Simulation summary

compound; space group; theory; remark; energy relative to the composition-weighted average of Mg₈SeSTe₆ and Ca₈SeSTe₆ in their Pm forms [meV/atom]
monoclinic Ca₇MgSSeTe₆; Pm; r²SCAN; doubtful: the cell and its end members may not have kept one structure; -2.073